Simulation summary

[GGA-PBEsol] Hf5ZrSn2Ge (Amm2), uniaxial [010] strain of -2.4%: mean atomic volume = 21 Å³/atom
[r²SCAN] Zr2CuP (Amm2): mean atomic volume = 17 Å³/atom
[GGA-PBEsol] Ir2CuPtAl4 (C222): mean atomic volume = 14 Å³/atom
[r²SCAN] Pd5Se8 (F-43m): mean atomic volume = 22 Å³/atom
[r²SCAN] V5Mn6Si (Cmmm) (remark: doubtful): mean atomic volume = 13 Å³/atom
[r²SCAN] La2ZrPt4Ge3 (P-4m2): mean atomic volume = 20 Å³/atom
[PBE+D3] Tm2CdS4 thiospinel: mean atomic volume = 24 Å³/atom
[rVV10] WMo2O8 (P-3m1), +1.5% equibiaxial strain in (0001): mean atomic volume = 16 Å³/atom